DFT results

r2SCAN + spin-orbit coupling gives valence-band holes in SrTiSi2O7 (Cmcm) a Seebeck coefficient α for a doping density of 1e+18/cm³ at 600 K of 718 μV/K, a Seebeck coefficient α for a doping density of 1e+19/cm³ at 600 K of 520 μV/K, a Seebeck coefficient α for a doping density of 1e+20/cm³ at 600 K of 321 μV/K and a Seebeck coefficient α for a doping density of 1e+21/cm³ at 600 K of 125 μV/K.
r²SCAN predicts that CsU2O4F5 (Cmcm) has a DOS effective mass m_d* of the conduction band of 16 mₑ, a N_C (300 K) of 1.5e+21 cm^-3, an energy difference between the first and second conduction bands of 0.00 eV, a hole mass of 6.5 mₑ, a valence band DOS mass of 5.3 mₑ and a hole effective density of states (Nv) at 300 K of 3e+20 cm^-3.
r²SCAN gives Cu2CdSiS4 (Pmn2_1) (for T = 600 K) a κ_ph of 1.8 W m⁻¹ K⁻¹, an isotopically pure lattice thermal conductivity of 1.8 W m⁻¹ K⁻¹, a lattice thermal conductivity at a grain size of 100 nm of 1.1 W m⁻¹ K⁻¹, a phonon thermal diffusivity of 0.86 mm²/s, a heat capacity at constant volume (C_v) of 2.10 MJ/(m³ K) and a heat-capacity-weighted anharmonic phonon linewidth as a percentage of frequency of 6.8.
r2SCAN+rVV10 gives amorphous In60Sn35Ga5 oxide (remark: a learned potential made the glass; this method failed its lab check; its conductivities tend to be low) a κ_AF at 300 K of 0.780 W m⁻¹ K⁻¹ and a thermal diffusivity (300 K) of 0.319 mm²/s.